DFT results

compound & space group & theory & average distance from Se to its 3 nearest neighbors [Å] & average distance from Te to its 3 nearest neighbors [Å] \\
\hline
Ga₄TeSeS₂ & Cm & HSE06+D3 & 2.475 & 2.613 \\